Simulation summary

At the r2SCAN+rVV10 level, Bi4As2S3 [P-3m1, #164] shows a crystallographic density D_x of 7.57 g/cm^3, an E_compound − E_competing phases of 60 meV atom⁻¹ and an E_coh of 3.05 eV per atom. According to r2SCAN+rVV10, Cs3GdF6 [Ia-3, #206] has a crystallographic density D_x of 4.35 g/cm^3, an E_compound − E_competing phases of 62 meV atom⁻¹ and an E_coh of 4.70 eV per atom. At the GGA-PBEsol level, BaPdN [P42/mmc, #131] shows a mean density of states in a window of roughly ±0.4 eV centred on E_F of 0.410 states/eV per atom. At the r²SCAN level, the (010) surface of MgIn2F4 [C2/c] (ending in 2 F over 2 In) shows a computed E_g,surf of 1.51 eV.